V3Ru (space group Fm-3m), 99Ru Mössbauer spectrum; r2SCAN; Ru IS vs. Ru metal 0.30 mm/s; e²qQ for Ru 0.00 mm/s
Y3RuIr2In2Sn (space group Amm2), 99Ru Mössbauer spectrum; r2SCAN; Ru IS vs. Ru metal -0.40 mm/s; e²qQ for Ru 0.69 mm/s; principal EFG component V_zz at the Ru site 8.96 ×10²¹ V/m²; electric field gradient asymmetry η at the ruthenium nucleus 0.16